interface of β-(AlxGa1−x)2O3 (x = 0.75) with β-(AlxIn1−x)2O3 (x = 0.75) grown on β-Al0.75Ga1.25O3(001) by a dielectric-dependent hybrid with spin–orbit coupling (remark: this method failed a lab check: barrier for holes) → valence band offset E_v(β-Al1.5Ga0.5O3) − E_v(β-Al1.5In0.5O3) -0.129 eV
interface of InxAl1−xP (x = 0.4375) with AlAs grown on GaAs(001) by HSE06 with spin–orbit coupling → valence band offset E_v(In0.4375Al0.5625P) − E_v(AlAs) -0.263 eV, theoretical energy gap of In0.4375Al0.5625P 2.18 eV, theoretical energy gap of AlAs 1.97 eV
interface of InxGa1−xN (x = 0.125) with InxAl1−xN (x = 0.375) grown on ZnO(10−10) by HSE06 with spin–orbit coupling (remark: this method failed a lab check: barrier for holes) → valence band offset E_v(In0.125Ga0.875N) − E_v(In0.375Al0.625N) 0.129 eV
interface of β-Al1.25In0.25Ga0.5O3 with β-(AlxIn1−x)2O3 (x = 0.75) grown on β-Ga2O3(−201) by a dielectric-dependent hybrid with spin–orbit coupling (remark: this method failed a lab check: barrier for holes) → valence band offset E_v(β-Al1.25In0.25Ga0.5O3) − E_v(β-Al1.5In0.5O3) -0.102 eV
interface of KTaxSb1−xO3 (x = 0.25) with La0.5Bi0.5Al0.25Lu0.75O3 grown on KTa0.25Sb0.75O3(001) by a dielectric-dependent hybrid with spin–orbit coupling → valence band offset E_v(KTa0.25Sb0.75O3) − E_v(La0.5Bi0.5Al0.25Lu0.75O3) -1.796 eV, theoretical energy gap of KTa0.25Sb0.75O3 3.131 eV, theoretical energy gap of La0.5Bi0.5Al0.25Lu0.75O3 3.662 eV
interface of β-Al0.5In0.25Ga1.25O3 with β-AlxIn1−xGaO3 (x = 0.5) grown on β-In0.25Ga1.75O3(010) by a dielectric-dependent hybrid with spin–orbit coupling (remark: this method failed a lab check: barrier for holes) → valence band offset E_v(β-Al0.5In0.25Ga1.25O3) − E_v(β-Al0.5In0.5GaO3) -0.105 eV
β-Ga2O3/β-AlGaO3 on β-Ga2O3(−201) by a dielectric-dependent hybrid with spin–orbit coupling (remark: this method failed a lab check: barrier for holes) → valence band offset E_v(β-Ga2O3) − E_v(β-AlGaO3) 0.154 eV
interface of In0.25Al0.75As0.625P0.375 with InP grown on InP(001) by HSE06 with spin–orbit coupling → valence band offset E_v(In0.25Al0.75As0.625P0.375) − E_v(InP) 0.083 eV, theoretical energy gap of In0.25Al0.75As0.625P0.375 1.646 eV, theoretical energy gap of InP 1.384 eV
interface of GaAs1−xSbx (x = 0.375) with AlAs1−xSbx (x = 0.1875) grown on AlAs0.8125Sb0.1875(001) by HSE06 with spin–orbit coupling → valence band offset E_v(GaAs0.625Sb0.375) − E_v(AlAs0.8125Sb0.1875) 0.728 eV, theoretical energy gap of GaAs0.625Sb0.375 0.806 eV, theoretical energy gap of AlAs0.8125Sb0.1875 1.649 eV
interface of β-(AlxGa1−x)2O3 (x = 0.625) with β-AlGaO3 grown on β-Al0.75Ga1.25O3(−201) by a dielectric-dependent hybrid with spin–orbit coupling (remark: this method failed a lab check: barrier for holes) → valence band offset E_v(β-Al1.25Ga0.75O3) − E_v(β-AlGaO3) -0.090 eV
interface of LaYO3 with BaxPb1−xZrO3 (x = 0.5) grown on LaYO3(001) by a dielectric-dependent hybrid with spin–orbit coupling → valence band offset E_v(LaYO3) − E_v(Ba0.5Pb0.5ZrO3) -0.405 eV, theoretical energy gap of LaYO3 6.857 eV, theoretical energy gap of Ba0.5Pb0.5ZrO3 4.571 eV
interface of LaGaxSc1−xO3 (x = 0.5) with AgTaxNb1−xO3 (x = 0.5) grown on LaGa0.5Sc0.5O3(001) by a dielectric-dependent hybrid with spin–orbit coupling → valence band offset E_v(LaGa0.5Sc0.5O3) − E_v(AgTa0.5Nb0.5O3) -0.702 eV, theoretical energy gap of LaGa0.5Sc0.5O3 6.556 eV, theoretical energy gap of AgTa0.5Nb0.5O3 2.722 eV